{"formula": "orthorhombic InCuPbS3", "sg": "Cmcm, No. 63", "xc": "r2SCAN", "cell volume (24 atoms) [Å³]": 503.7, "volume per atom [Å³]": 20.99}
{"formula": "cubic TaGe", "sg": "F-43m, No. 216", "xc": "PBE", "cell volume (8 atoms) [Å³]": 201.2, "volume per atom [Å³]": 25.15}
{"formula": "cubic BaVO3", "xc": "LDA", "cell volume [Å³]": 57.76, "number of atoms in the cell": 5}
{"formula": "trigonal PtCu5Al4", "sg": "P3m1, No. 156", "xc": "SevenNet-l3i5 (machine-learned potential)", "cell volume [Å³]": 138.2, "number of formula units Z": 1}
{"formula": "Cd4HgTe5", "sg": "Imm2", "xc": "PBE", "cell volume (20 atoms) [Å³]": 730.7}
{"formula": "tetragonal Rb2WOCl5", "sg": "I4mm, No. 107", "xc": "PBEsol", "cell volume [Å³]": 473.1, "number of atoms in the cell": 18}
{"formula": "tetragonal RuWO5", "sg": "I4mm, No. 107", "xc": "PBEsol", "cell volume [Å³]": 235.2, "number of formula units Z": 2}
{"formula": "GaAl2Bi3", "sg": "P3m1", "xc": "PET-MAD-S 1.6 (machine-learned potential)", "cell volume (6 atoms) [Å³]": 193.8}
{"formula": "triclinic C18H16O4S2", "sg": "P-1, No. 2", "xc": "r2SCAN+rVV10", "cell volume [Å³]": 371.6, "number of formula units Z": 1, "volume per atom [Å³]": 9.290}
{"formula": "orthorhombic LuPtSi", "sg": "Pnma, No. 62", "xc": "PET-OMAD-S (machine-learned potential)", "cell volume [Å³]": 209.5, "number of formula units Z": 4}
{"formula": "orthorhombic Sr2IrRhZn4", "sg": "Amm2, No. 38", "xc": "r2SCAN", "cell volume (16 atoms) [Å³]": 340.9}
{"formula": "hexagonal GaSc3N4", "sg": "P-6m2, No. 187", "xc": "PBEsol", "cell volume (8 atoms) [Å³]": 101.4}
{"formula": "tetragonal La2TiGaO6", "sg": "P4/mmm, No. 123", "xc": "PBEsol", "cell volume [Å³]": 117.9, "number of formula units Z": 1}
{"formula": "Ti3WO8", "sg": "Immm", "xc": "HSE06", "cell volume [Å³]": 253.9, "number of formula units Z": 2, "volume per atom [Å³]": 10.58}
{"formula": "trigonal Ga23Ge2As12P11", "sg": "P3m1, No. 156", "xc": "HSE06", "cell volume [Å³]": 1046, "number of formula units Z": 1, "volume per atom [Å³]": 21.80}
{"formula": "rutile SnO2", "xc": "PBE", "cell volume (Z = 2) [Å³]": 75.71}